First-principles data

Li$_{2}$DyIO$_{6}$ (R-3) by r2SCAN (remark: 4f levels left out) -> distance to the convex hull 0.0 meV per atom, ρ 5.75 g/cm3, spin-orbit-corrected formation energy per atom -1.909 eV/atom
Zn$_{2}$FeTa$_{2}$O$_{8}$ (C2/c) by r2SCAN+U -> distance to the convex hull 13 meV per atom, ρ 7.60 g/cm3, spin-orbit-corrected formation energy per atom -2.496 eV/atom